With r²SCAN+rVV10, we obtain for tetragonal Bi2TiO5 in I4mm a magnetic moment of 0.00 μB per formula unit.
With r²SCAN+U, we obtain for triclinic Ca8La8CuFe8Ta7O48 in P1 a total magnetic moment of 8.0 μB/formula unit.
With SCAN, we obtain for orthorhombic Mn3HgS4 in Pmm2 (remark: not the ground state) a net magnetic moment of 15.00 μB per formula unit.
With r2SCAN, we obtain for orthorhombic KFe2S3 in Cmcm a net magnetic moment of 0.00 μB per formula unit.
With r2SCAN, we obtain for CoNi2Pt in Cm a net magnetic moment of 3.8 μB/formula unit.
Calculations on tetragonal FeRuIr6 in P4/mmm with r2SCAN yield a total spin moment per formula unit of 0.00 μB.
Calculations on K2MgGe in Cmcm with r²SCANh yield a total magnetic moment per formula unit of 0.00 μB.
With r2SCAN, we obtain for tetragonal RbIr2As2 in I4/mmm a total magnetic moment of 0.00 μB per formula unit.
Calculations on tetragonal InHfTaO6 in P42nm with r2SCAN yield a total magnetic moment of 0.00 μB per formula unit.
With r²SCAN+rVV10, we obtain for Sc2BiTe in Pbcm a net magnetic moment of 0.00 μB/formula unit.
With r2SCAN, we obtain for cubic Sc3NiZn2N in Fd-3m a magnetic moment per formula unit of 0.00 μB.
With PBEsol, we obtain for B2 FeCo in Pm-3m a total magnetic moment of 4.46 μB per formula unit.
Calculations on HfGeTe2Se in C2/m with r²SCAN+rVV10 yield a total magnetic moment per formula unit of 0.00 μB.
Calculations on orthorhombic SrMoC in Pmmn with r2SCAN yield a net magnetic moment of 0.00 μB/formula unit.
With PBEsol, we obtain for NpMn2Si2 in I4/mmm (remark: other calculations of this phase find no net moment) a net magnetisation per formula unit of 6.84 μ_B.
With r2SCAN, we obtain for tetragonal Fe3Pt4Si in I4/mmm (remark: another spin order may be lower) a total spin moment of 10.40 μB per formula unit.
With r2SCAN, we obtain for LiMnScWO6 in R3 a magnetic moment of 0.00 μB/formula unit.
With PBEsol, we obtain for cubic TiV2O7 in Pa-3 a total magnetic moment of 0.00 μB per formula unit.
With HSEsol, we obtain for orthorhombic K2TiP2 in Ibam a total magnetic moment of 0.00 μB per formula unit.
With r2SCAN, we obtain for tetragonal Li2MgCdP2 in P-4m2 a magnetic moment of 0.00 μB per formula unit.
Calculations on D03 Fe3Ge with LDA yield a net magnetisation per formula unit of 5.14 μ_B.
Calculations on orthorhombic BaCu2Fe2S5 in Imma with r2SCAN yield a magnetic moment of 0.00 μB/formula unit.
Calculations on D019 MoCo3 in P63/mmc with r2SCAN (remark: other calculations of this phase find no net moment) yield a total magnetic moment of 1.91 μB per formula unit.
With PBEsol, we obtain for trigonal CrVAs2 in P-3m1 (remark: another spin order may be lower) a net magnetisation per formula unit of 3.13 μ_B.